Simulation summary

## Ir4YCa (F-43m)
DFT-r2SCAN results
computed band gap: 0.0 eV

## glassy AlHfTaOx (Al:Hf:Ta = 40:36:24)
r2SCAN+rVV10 results
remark: a learned potential made the glass; this method failed its lab check; its conductivities tend to be low
κAF at 100 K: 0.366 W/(m K)
κAF at 150 K: 0.529 W/(m K)
κAF at 200 K: 0.659 W/(m K)
κAF at 250 K: 0.758 W/(m K)
κAF at 400 K: 0.927 W/(m K)
κAF at 500 K: 0.982 W/(m K)

## HoCsS2 (R-3m), negative charge carriers (e⁻)
r2SCAN + SOC results
Seebeck coefficient S at T = 300 K and doping concentration 1e+18 cm⁻³: -511 μV/K
Seebeck coefficient S at T = 300 K and doping concentration 1e+19 cm⁻³: -315 μV/K
Seebeck coefficient S at T = 300 K and doping concentration 1e+20 cm⁻³: -137 μV/K
Seebeck coefficient S at T = 300 K and doping concentration 1e+21 cm⁻³: -36 μV/K

## W2O11P2 (Pnma), Cu_i, defect formation energy minimized over growth conditions
r2SCAN with HSE06 band edges results
remark: further charges may be stable
defect formation energy ΔHD,q (q = +2, EF = EV): -5.04 eV
defect formation energy ΔHD,q (q = +1, EF = EV): -3.02 eV
defect formation energy ΔHD,q (q = 0, EF = EV): 0.85 eV

## Fr3V2Br9 (P63/mmc)
r2SCAN+U+rVV10 results
magnetic polarization J: 0.099 T

## Cu2BeGeS4 (I-42m)
HSE06 + SOC results
number density of carriers of each sign without doping at 900 K: 9.1e+15 cm⁻³

## Ba3FeSb2O6 (C2/m)
r2SCAN+U results
C11: 156 GPa
C12: 48.6 GPa
C13: 36.8 GPa
C22: 140 GPa
C23: 34.2 GPa
C33: 161 GPa

## C14H12N2O10Zn (P21/c)
r2SCAN+rVV10 results
mean Bader basin volume V_Bader of N: 12.6 Å3
mean Bader basin volume V_Bader of H: 3.5 Å3
mean Bader basin volume V_Bader of Zn: 9.0 Å3
mean Bader basin volume V_Bader of C: 8.4 Å3
mean Bader basin volume V_Bader of O: 16.3 Å3